ordered ZnTe0.5Se0.5 (P-4m2), at 600 K | r2SCAN+rVV10 | wavenumber below which vibrational modes carry 50% of the heat current: 39 cm-1 | wavenumber below which vibrational modes carry 90% of the heat current: 90 cm-1
TiVMo2 (P4/mmm) | r2SCAN | imaginary part of the dielectric constant due to interband transitions at 3 eV: 22 | imaginary part of the dielectric constant due to interband transitions at 5 eV: 14
Y2CoSn4 (Amm2) | r2SCAN | volume: 23.7 Å^3/atom
Sr3WO6 (R-3) | r2SCANh | E_form: -2.96 eV atom⁻¹
LaPt3Ge2 (P63/mmc) | r2SCAN | imaginary part of the dielectric constant due to interband transitions at 0.5 eV: 74 | imaginary part of the dielectric constant due to interband transitions at 0.75 eV: 43 | imaginary part of the dielectric constant due to interband transitions at 1 eV: 29 | imaginary part of the dielectric constant due to interband transitions at 1.25 eV: 17 | imaginary part of the dielectric constant due to interband transitions at 1.5 eV: 12 | imaginary part of the dielectric constant due to interband transitions at 2 eV: 12
La2MgAg4Al3 (P-4m2) | r2SCAN | magnitude of CQ(Mg): 4.40 MHz | highest pure quadrupole resonance frequency of magnesium: 1.32 MHz
Cd2GeCl6 (P-31m) | r2SCAN+rVV10 | 4d orbital population per Cd atom (occupied states): 10 | Cd 4d-band center vs. VBM (occupied states): -7.67 eV | 4s orbital population per Ge atom (occupied states): 2.0 | Ge 4s-band center vs. VBM (occupied states): -5.72 eV | 4p orbital population per Ge atom (occupied states): 1.5 | 3p orbital population per Cl atom (occupied states): 5.5
zirconium monotelluride (10-10) deposited on rhodium(III) sulfide (100) | r2SCAN+rVV10 (remark: this method failed a lab check: work of separation) | separation work: 0.44 J/m2
Mg3BiSb (P21/m) | r2SCAN+rVV10 | elastic shear modulus: 18.8 GPa | E-modulus: 46.2 GPa | Poisson's ratio σ: 0.23 | mass density: 4.53 g/cm^3 | bulk modulus (K): 25.8 GPa | universal anisotropic index: 0.49
Ba2CdAs2 (Cmc21) | r2SCAN+rVV10 | electric field gradient Vzz at Cd: -5.12 ×10²¹ V/m² | ηQ(Cd): 0.78
Ni7Ag (Fm-3m) | PBEsol | D(E) averaged from about 0.2 eV below to about 0.2 eV above EF: 1.518 states/eV per atom | spin polarization near EF: -77.19 % | largest local magnetic moment (spin contribution): 0.641 μ_B
K2Mg2PSb (P4mm) | evGW0@PBEsol | calculated bandgap: 2.15 eV
CaPtGeO6 (P-31c) | HSE06 | largest unsigned sphere-projected magnetic moment among platinum sites: 0.46 μ_B | largest unsigned sphere-projected magnetic moment among oxygen sites: 0.22 μ_B
Mn3S4 (Fd-3m) | r2SCAN | E_form: -0.94 eV atom⁻¹
Zn2TiO4 (Imma), (0 0 1) face, outermost layer Ti2O4, subsurface Zn, from the bulk band edges | HSE06 | surface ionization potential (IP): 7.03 eV
Cu2Al2SeS3 (C2), Al vacancy (V_Al) | r2SCAN with HSE06 band edges (remark: further charges may be stable) | number of singly occupied orbitals in the 0 charge state: 1 | number of singly occupied orbitals in the -1 charge state: 2 | number of singly occupied orbitals in the -2 charge state: 1 | number of singly occupied orbitals in the -3 charge state: 0.00
Cd3ZnTe4 (P-43m), Te on Cd's site | HSE06 | double donor level (1+/2+) above Ev: 0.24 eV | double donor level (1+/2+) below Ec: 1.47 eV | donor level (0/1+) above Ev: 0.47 eV | donor level (0/1+) below Ec: 1.25 eV | transition level (2−/0) above Ev: 1.47 eV | transition level (2−/0) below Ec: 0.25 eV
NaPrTe2 (Fd-3m), substitutional Mg impurity at the Na site (Mg_Na) | r2SCAN+rVV10 with HSE06 band edges (remark: 4f levels left out) | donor level (0/1+) above Ev: 1.60 eV | donor level (0/1+) below Ec: 0.02 eV
KNdSiS4 (P21), at 300 K | r2SCAN+rVV10 | wavenumber below which vibrational modes carry 50% of the heat current: 32 cm-1 | wavenumber below which vibrational modes carry 90% of the heat current: 158 cm-1
HfW2O8 (P213), F on O's site, site 4a at 0.48 0.48 0.48 | r2SCAN with HSE06 band edges (remark: further charges may be stable) | ZPL position for hole capture by a center of charge 0: 4.06 eV | E_rel (h⁺ capture at q = 0): 0.78 eV | average phonon energy for hole capture in charge state 0: 102 meV | lower bound on the Huang–Rhys factor S for hole capture in charge state 0: 7.7 | classical NMP hole-capture barrier (initial charge state 0): 3.44 eV | emission maximum assuming radiative hole capture by a center of charge 0: 3.28 eV
PbMn(PO4)2 (C2/m) | r2SCAN+U | effective electron mass m*e (∥ [10−1]): 2.4 m_e | electron mass parallel to the b-axis: 6.5 m_e | effective electron mass at 3° to the [101] direction: 44 m_e
LiNiNp2S5 (Cmc21) | r2SCAN | net magnetization: 0.35 T | spin polarisation P(EF): 67 %
C2/c Nb2O5(100) on P42/mnm SnO2(100), fit 3 | r2SCAN+rVV10 with HSE06 band edges | valence-band edge of Nb2O5 above that of SnO2: 0.255 eV | conduction-band edge of Nb2O5 above that of SnO2: 1.51 eV
Cd2Ge3O8 (C2/m) | r2SCAN | closest Ge–O contact distance: 1.86 Å | closest Cd–O contact distance: 2.21 Å